First-principles data

PdCuPO (P4/nmm) by r2SCAN+SOC → density of states N(E) averaged over approximately E<sub>F</sub> ± 0.2 eV 0.590 states/eV per atom
CaInOSr<sub>2</sub> (P4/mmm) by r2SCAN+rVV10 → In 5s orbital occupancy per atom 1.6, DOS-weighted average of E − E<sub>F</sub> over occupied In 5s states -4.97 eV, In 5p orbital occupancy per atom 3.6, DOS-weighted average of E − E<sub>F</sub> over occupied In 5p states -0.76 eV, O 2p orbital occupancy per atom 5.4, DOS-weighted average of E − E<sub>F</sub> over occupied O 2p states -4.11 eV
SrHBr (P4/nmm) by r2SCAN meta-GGA → E(VB) − E(VB−1) 0.24 eV
AsBi<sub>2</sub>PSc<sub>4</sub> (P2/m) by r2SCAN meta-GGA → modulus of elasticity in shear 44.2 GPa, elastic modulus 112 GPa, Poisson's ratio 0.26, density 6.33 g/cm³, K 78.9 GPa, elastic anisotropy index Aᵁ 0.64
Mn<sub>3</sub>S<sub>12</sub>Sb<sub>4</sub>Sm<sub>2</sub> (C2/m) by PBE+D3 (remark: D3 may have made this false) → formation energy -0.89 eV per atom
BiIn (P4/nmm) by PBEsol + spin-orbit coupling → ρ<sub>a</sub>(300 K) 65 uOhm cm, ρ (I ∥ c) at room temperature 130 uOhm cm [experiment: resistivity 100 μΩ cm]
BaCu2SnS4 (P3121), electrons by HSE06 + spin-orbit coupling → thermopower S with 1e+18 carriers/cm³ at room temperature -299 μV/K, thermopower S with 1e+19 carriers/cm³ at room temperature -126 μV/K, thermopower S with 1e+20 carriers/cm³ at room temperature -34 μV/K
La8RuIr2Pt (P2/m) by r2SCAN meta-GGA → mean net atomic charge of La from Bader analysis 1.11 e, mean net atomic charge of Ru from Bader analysis -2.12 e, mean net atomic charge of Ir from Bader analysis -2.29 e, mean net atomic charge of Pt from Bader analysis -2.17 e
Br<sub>3</sub>NRa<sub>3</sub> (C2/m) by r2SCAN+rVV10 → energy above the convex hull 30 meV/atom, cohesive energy (E<sub>coh</sub>) 3.83 eV per atom, density 5.81 g/cm³, E<sub>form</sub> (SOC) -1.788 eV per atom
CaGaMg<sub>3</sub>Sr (R3m) by HSE06 hybrid DFT → volume 27.6 Å^3/atom
beta′-As<sub>2</sub>Te<sub>3</sub>, holes in the valence band by r2SCAN + spin-orbit coupling (remark: The undoped crystal's own electrons and holes change the coefficient by 10 μV/K or more up to 10¹⁹ per cm³ at 600 K and up to 10²⁰ at 900 K, and the second set's often at heavier doping and lower temperature too. Those values, of which some even have their sign reversed, hang on the gap, and on giving electrons and holes the same relaxation time. r2SCAN usually makes a gap too narrow. In the DFT code and without spin-orbit coupling, HSE06 gives these bands a gap of 0.62 eV) → thermopower S with 1e+18 carriers/cm³ at 900 K -5 μV/K, thermopower S with 1e+19 carriers/cm³ at 900 K 64 μV/K, thermopower S with 1e+20 carriers/cm³ at 900 K 234 μV/K, thermopower S with 1e+21 carriers/cm³ at 900 K 113 μV/K
O<sub>8</sub>P<sub>2</sub>Sn<sub>3</sub> (P2<sub>1</sub>/c) by Boltzmann equation in r2SCAN → off-diagonal share of the lattice thermal conductivity at room temperature from r2SCAN Boltzmann transport 34.42 %, mode-averaged phonon linewidth normalized by frequency at room temperature with the r2SCAN meta-GGA 4.5 %
Pd<sub>5</sub>Si<sub>2</sub>Sr (Immm) by r2SCAN meta-GGA → bulk modulus K 115 GPa
O<sub>3</sub>Sn<sub>2</sub> (R-3), F substitutional on O (F<sub>O</sub>), in the growth limit that most favours this defect by r2SCAN+rVV10 with HSE06 band edges (remark: further charges may be stable) → E<sub>form</sub> at the VBM (q = +1) -0.57 eV, E<sub>form</sub> at the VBM (q = 0) 1.66 eV, E<sub>form</sub> at the VBM (q = -1) 2.94 eV
AcK<sub>3</sub>Np<sub>2</sub>Se<sub>6</sub> (C2/m) by r2SCAN+rVV10 → principal EFG component V<sub>zz</sub> at the Ac site 10.4 ×10²¹ V/m², asymmetry parameter η of the Ac EFG tensor 0.64
AgHg2InSe4 (I-42m) by PET-MAD-S 1.6 (machine-learned potential) → lowest ω<sub>opt</sub>(Γ) (< 0 if imaginary) 10.83 cm-1